Cu<sub>2</sub>Se<sub>2</sub>SiTe<sub>2</sub>Zn(001) slab (space group C2), outermost layer a half layer of Zn, subsurface Te, from the bulk band edges
functional: DFT (r2SCAN)
surface ionization potential: 4.9 eV

AgBr<sub>6</sub>KTc (space group P-31c)
functional: r2SCAN+rVV10 shifted to the HSE06 gap
calculated excess of the optical onset over the energy gap: 0.01 eV
optical absorption edge at 10 μm⁻¹ (direct transitions only): 2.33 eV
direct optical absorption coefficient α at λ = 589 nm: 0.00 per μm
ideal solar conversion efficiency of a 0.5 micron thick PV cell without phonon-assisted absorption: 14.5 %

YSiBr5 (space group P21/m)
functional: DFT (r2SCAN)
formation energy from the elements: -1.5 eV per atom

LaAg2Zn4 (space group I4/mmm)
functional: DFT (r2SCAN)
mean atomic volume: 18 A^3/atom

CoHfIrSc (space group F-43m)
functional: DFT (LDA)
calculated energy band gap: 0.0 eV

AsPtRh (space group F-43m)
functional: AM05
density of states within about 0.2 eV of the Fermi energy: 0.756 states/eV per atom
average Fermi velocity: 3.162 10⁵ m/s
C<sub>11</sub>: 197.9 GPa
C<sub>12</sub>: 217.4 GPa
C<sub>44</sub>: 56.74 GPa

Ba<sub>2</sub>GeS<sub>4</sub> (space group Pnma)
functional: r2SCAN+rVV10
r.m.s. amplitude of vibration of barium parallel to the a axis at 298 K: 0.112 Å
root mean square displacement (RMSD) of Ba along the crystallographic b axis at 298 K: 0.137 Å
root mean square atomic displacement (Ba, ∥ c, 298 K): 0.155 Å
r.m.s. amplitude of vibration of germanium parallel to the a axis at 298 K: 0.097 Å
root mean square displacement (RMSD) of Ge along the crystallographic b axis at 298 K: 0.096 Å
root mean square atomic displacement (Ge, ∥ c, 298 K): 0.106 Å

beta-platinic oxide, vacancy on the oxygen sublattice (V<sub>O</sub>)
functional: hybrid DFT (HSE06)
remark: further charges may be stable
E(+/0) - E<sub>VBM</sub>: 0.20 eV
E<sub>CBM</sub> - E(+/0): 1.84 eV

Zn(HSO<sub>4</sub>)<sub>2</sub> (zinc bisulfate) (space group P2<sub>1</sub>/c)
functional: DFT (r2SCAN)
phonon cutoff frequency: 3272 cm⁻¹
highest zone-centre LO frequency: 3272 cm⁻¹
average phonon wavenumber: 683 cm⁻¹
Debye temperature from the mean phonon frequency: 1310 K
widest phononic band gap: 1815 cm⁻¹
ZPVE: 127.0 meV atom⁻¹

F<sub>6</sub>Fr<sub>2</sub>LuRb (space group Fm-3m)
functional: PET-MAD-S 1.6 (machine-learned potential)
formation energy from the elements: -3.6 eV per atom

Sc3RhO6 (space group R-3)
functional: DFT (r2SCAN)
per-atom electron population of the occupied Sc(3d) states: 1.2
occupied Sc 3d band centre relative to the VBM: -4.01 eV
per-atom electron population of the occupied Rh(4d) states: 7.3
occupied Rh 4d band centre relative to the VBM: -2.16 eV
per-atom electron population of the occupied O(2p) states: 5.0
occupied O 2p band centre relative to the VBM: -3.69 eV

2-manganese tetraphosphide
functional: DFT (r2SCAN)
density of states effective mass for electrons: 1.5 mₑ
N<sub>c</sub> at 300 K: 4.8e+19 cm^-3
energy of the next conduction band above the lowest one: 0.18 eV
hole effective mass: 1.4 mₑ
hole DOS mass m<sub>dh</sub>: 1.7 mₑ
effective density of states in the valence band at 300 K: 5.7e+19 cm^-3

AsCa<sub>3</sub>Cl<sub>3</sub> (space group Pm-3m), interstitial hydrogen atom (H<sub>i</sub>)
functional: hybrid DFT (HSE06)
E(+/−) - E<sub>VBM</sub>: 1.41 eV
E<sub>CBM</sub> - E(+/−): 1.31 eV

Hf<sub>2</sub>RhSi<sub>2</sub> (space group P4/mbm)
functional: DFT (r2SCAN)
K<sub>0</sub>: 185 GPa

In0.25Ga0.75As0.3125Sb0.6875/InAs on InAs(001)
functional: HSE06 with spin–orbit coupling
barrier height for electrons going from In<sub>0.25</sub>Ga<sub>0.75</sub>As<sub>0.3125</sub>Sb<sub>0.6875</sub> to InAs: -0.522 eV
barrier height for holes going from In<sub>0.25</sub>Ga<sub>0.75</sub>As<sub>0.3125</sub>Sb<sub>0.6875</sub> to InAs: 0.486 eV
calculated energy gap of In<sub>0.25</sub>Ga<sub>0.75</sub>As<sub>0.3125</sub>Sb<sub>0.6875</sub>: 0.336 eV
calculated energy gap of InAs: 0.300 eV

amorphous 67.5SnO<sub>2</sub>-32.5Ga<sub>2</sub>O<sub>3</sub> (mol%)
functional: r2SCAN+rVV10
remark: a learned potential made the glass
density ρ: 6.072 g cm⁻³
E-modulus: 123.750 GPa
⟨CN_cation⟩: 5.300
average bond length d<sub>avg</sub>: 1.993 Å
formation energy E<sub>f</sub>: -1.848 eV per atom

CuZnBi (space group F-43m), neutral Zn-on-Bi antisite, 24-atom cell, from the pure elements
functional: DFT (LDA)
remark: doubtful: it includes the strain energy of another functional's geometry
ΔE<sub>f</sub>: 0.4 eV

Ag2Li2TiS4 (space group C2)
functional: PBEsol+DMFT
largest lasting magnetic moment of any d shell in the paramagnetic regime: 0.041 Bohr magnetons
max. instantaneous d moment: 1.514 Bohr magnetons

CdGe3Br8 (space group R-3m)
functional: r2SCAN+rVV10
electron effective mass m*: 0.46 mₑ

Na3Cu2SbO6 (space group C2/m)
functional: r2SCAN+U
magnetic moment per atom: 0.0 μB per atom

AlGa<sub>2</sub>Ti<sub>2</sub> (space group P4/m)
functional: DFT (r2SCAN)
intensity reflection coefficient at 450 nm: 48 %
intensity reflection coefficient at 550 nm: 50 %
intensity reflection coefficient at 633 nm: 52 %
intensity reflection coefficient at 650 nm: 52 %

RbS<sub>2</sub>Tm (space group R-3m), at 600 kelvin
functional: r2SCAN+rVV10
cubic anharmonic force as a percentage of the harmonic force at classical thermal displacements: 28
four-phonon percentage of the total scattering rate of heat-carrying phonons: 19
coherence contribution to lattice thermal conductivity in percent: 5

Rb5CuO2Te (space group P4/mmm)
functional: hybrid DFT (HSE06)
calculated energy band gap: 2.2 eV

SbScTe<sub>3</sub> (space group Pnma), vacancy on the tellurium sublattice (V<sub>Te</sub>), 4c lattice site at (0.29, 0.25, 0.21) in reduced coordinates
functional: r2SCAN+rVV10 with HSE06 band edges
remark: further charges may be stable
E(2+/0) - E<sub>VBM</sub>: 0.19 eV
E<sub>CBM</sub> - E(2+/0): 0.96 eV
E(0/−) - E<sub>VBM</sub>: 0.55 eV
E<sub>CBM</sub> - E(0/−): 0.61 eV
E(−/2−) - E<sub>VBM</sub>: 0.82 eV
E<sub>CBM</sub> - E(−/2−): 0.34 eV